First-principles data

[HSE06 hybrid DFT] anti-bixbyite magnesium phosphide, magnesium-site copper (Cu_{Mg}): double donor level (2+/+) above Ev = 0.15 eV, double donor level (2+/+) below Ec = 2.09 eV, donor level (+/0) above Ev = 0.21 eV, donor level (+/0) below Ec = 2.03 eV, acceptor level (0/-) above Ev = 0.62 eV, acceptor level (0/-) below Ec = 1.62 eV
[HSE06 hybrid DFT] Li2Mg2(SO4)3 (space group Pbcn), F on O's site, site 8d at 0.06 0.45 0.64: transition level (+/-) above Ev = 3.37 eV, transition level (+/-) below Ec = 4.40 eV
[r2SCAN with HSE06 band edges] In3PO4 (space group P6_3), indium-site cadmium (Cd_{In}) (remark: further charges may be stable): acceptor level (0/-) above Ev = 0.18 eV, acceptor level (0/-) below Ec = 1.00 eV
[HSE06 hybrid DFT] Rb3Ac2BiS6 (space group C2/m), sulfur-site nitrogen (N_{S}), 8j site at (0.23, 0.34, 0.71): triple donor level (3+/2+) above Ev = 0.59 eV, triple donor level (3+/2+) below Ec = 3.17 eV
[r2SCAN+rVV10 with HSE06 band edges] AgCuInGaTe4 (space group I-4), Ag vacancy: acceptor level (0/-) above Ev = 0.03 eV, acceptor level (0/-) below Ec = 1.08 eV
[HSE06 hybrid DFT] wolframite indium niobate, niobium-site tungsten (W_{Nb}): donor level (+/0) above Ev = 3.90 eV, donor level (+/0) below Ec = 0.97 eV, acceptor level (0/-) above Ev = 4.47 eV, acceptor level (0/-) below Ec = 0.40 eV, double acceptor level (-/2-) above Ev = 4.74 eV, double acceptor level (-/2-) below Ec = 0.13 eV
[HSE06 hybrid DFT] AgAlSeS (space group Cc), aluminum-site nickel (Ni_{Al}): acceptor level (0/-) above Ev = 0.59 eV, acceptor level (0/-) below Ec = 2.09 eV
[HSE06 hybrid DFT] Ag2CdSnSe3S (space group Cm), Ag vacancy: acceptor level (0/-) above Ev = 0.05 eV, acceptor level (0/-) below Ec = 0.77 eV
[DD-RSH-CAM] Sb8Se3S9 (space group P-1), selenium-site fluorine (F_{Se}), 2i position, fractional coordinates 0.27, 0.3, 0.29: transition level (+/-) above Ev = 1.24 eV, transition level (+/-) below Ec = 0.42 eV
[HSE06 hybrid DFT] ZnMo2O7 (space group P2_1), molybdenum-site niobium (Nb_{Mo}), 2a site at (0.39, 0.62, 0.34) (remark: further charges may be stable): transition level (+/-) above Ev = 1.85 eV, transition level (+/-) below Ec = 3.00 eV
[HSE06 hybrid DFT] beta-gallium oxide, gallium-site lithium adjacent to oxygen-site carbon (Li_{Ga}–C_{O}) (remark: C_O–Li_Ga(-1) has rearranged away from the named sites; C_O–Li_Ga(-2) has rearranged away from the named sites): double acceptor level (-/2-) above Ev = 3.66 eV, double acceptor level (-/2-) below Ec = 0.52 eV
[HSE06 hybrid DFT] hexagonal lanthanum oxide, vacancy on the oxygen sublattice adjacent to lanthanum-site strontium (V_{O}–Sr_{La}): donor level (+/0) above Ev = 3.86 eV, donor level (+/0) below Ec = 1.45 eV, acceptor level (0/-) above Ev = 4.35 eV, acceptor level (0/-) below Ec = 0.96 eV, transition level (-/3-) above Ev = 5.17 eV, transition level (-/3-) below Ec = 0.14 eV